VIrCo [P63/mmc], -1.5% biaxial strain in the (0001) plane by DFT (r2SCAN) -> out-of-plane strain normal to (0001) 0.907 %
HgZn3S3Se [P3m1] by DFT (PBEsol) -> elastic tensor component C13 45.23 GPa, elastic tensor component C33 132.6 GPa, elastic tensor component C44 22.30 GPa, Hill-averaged Poisson ratio 0.330
La3Zn4Al2 [C2/m, monoclinic] by DFT (r2SCAN) -> free-carrier plasma frequency 2.43 eV, v_F,rms 3.09 ×10⁵ m/s, ρ_0 × λ 28.5 ×10⁻¹⁶ Ω m², ħω_p,min 2.23 eV, maximum Drude plasma frequency 2.70 eV, ρλ product along the best axis 24.8 ×10⁻¹⁶ Ω m²
ω-WB2, at a temperature of 600 K by DFT (r2SCAN) (remark: metallic, and in good metals electrons carry most of the heat; by r2SCAN, their part is 64 W/(m K) at 300 K; the lattice part leaves out scattering by electrons, so may be too high) -> phononic part of the thermal conductivity 27 W/(m·K), lattice thermal conductivity without isotope scattering 29 W/(m·K), lattice contribution to the thermal conductivity with 100 nm grains 15 W/(m·K), thermal diffusivity α (lattice only) 6.8 mm²/s, ρc_v 3.98 MJ/(m³ K), heat-capacity-weighted anharmonic linewidth-to-frequency ratio in percent 0.83
CsCl-type LaCd [Pm-3m, cubic] by DFT (r2SCAN) (remark: metallic, and in good metals electrons carry most of the heat) -> bulk/shear modulus ratio 2.54, P-wave velocity V_P 3.22 km s⁻¹, v_t 1.63 km s⁻¹, mean acoustic wave velocity 1.83 km s⁻¹, Debye temperature T_D 175 K, minimum lattice contribution to the thermal conductivity 0.37 W/(m·K)
ZnNbF6 [C2/m, monoclinic] by r2SCAN shifted to the HSE06 gap -> 589 nm refractive index along an indicatrix axis inclined at 47° to a 1.54, index of refraction at 589 nm for light polarized 13° from the c-axis 1.55, refractive index for 589 nm light polarised parallel to the b-axis 1.55
Mn2Fe2HfZrSi4 [C222, orthorhombic] by r2SCAN+rVV10 -> net magnetic moment μ 0.97 Bohr magnetons per atom
Cd2HgZnS4 [Pmm2] by PET-OMat-S (machine-learned potential) -> V/N 24.7 Å3/atom
MnCl2F [C2/m, monoclinic] by r2SCAN+U -> CBM effective mass 0.83 m_0
PbO2 [Pnma, orthorhombic], conduction electrons by r2SCAN + SOC (remark: The undoped crystal's own electrons and holes change the coefficient by 10 μV/K or more up to 10¹⁹ per cm³ at 300 K, up to 10¹⁹ at 600 K and up to 10²⁰ at 900 K, and the second set's often at heavier doping and lower temperature too. Those values hang on the overlap, and on giving electrons and holes the same relaxation time. r2SCAN can close a real gap) -> peak relaxation-time-normalized power factor at 300 K 0.87 ×10¹⁰ W/(m K² s), peak relaxation-time-normalized power factor at 900 K 5.4 ×10¹⁰ W/(m K² s)
Zr5Si2Se2 [Cmce, orthorhombic] by DFT (r2SCAN) -> free-carrier plasma frequency 1.62 eV, v_F,rms 2.25 ×10⁵ m/s, ρ_0 × λ 47.2 ×10⁻¹⁶ Ω m², ħω_p,min 1.47 eV, maximum Drude plasma frequency 1.80 eV, ρλ product along the best axis 40.3 ×10⁻¹⁶ Ω m²
Mg6In5Al [Immm, orthorhombic] by DFT (r2SCAN) -> G 22.1 GPa, elastic modulus (E) 57.7 GPa, Poisson's ratio σ 0.30, crystal density 4.69 g/cm3, bulk modulus of elasticity 49.2 GPa, universal anisotropy index A^U 0.20